compound, symmetry, functional, "Eg (r2SCAN, no SOC) [eV]"
Li2CrPoO6, "R3, No. 146", DFT-r2SCAN, 1.65
Ca2ScTaN4, "P2/m, No. 10", DFT-r2SCAN, 0.27